Simulation summary

## Zr₂ZnN in C2/m, (100)-oriented surface
DFT (LDA) results
electron work function: 3.56 eV

## CrFe2P3 in Pnma, (021) surface
DFT-r2SCAN results
electron work function: 5.17 eV

## LaCr₄Al₈ in I4/mmm, (101)-oriented surface, LaCr₂Al₂-terminated, with Al beneath
DFT-r2SCAN results
electron work function: 3.59 eV

## ScRhAu₂ in I4/mmm, (100)-oriented surface, t_film = 9.7 Å
DFT (LDA) results
electron work function: 4.72 eV